Calculated properties

- NiAs-type titanium(II) sulfide: PET-OMat-S (machine-learned potential) lowest optical phonon at the zone centre (negative if imaginary) 225.0 cm⁻¹
- RhPTe (P21/c): r2SCAN meta-GGA electron mass (along b) 0.47 m_e, electron mass (at 5° from a) 0.63 m_e, electron mass (at 5° from the normal to the ab plane) 0.90 m_e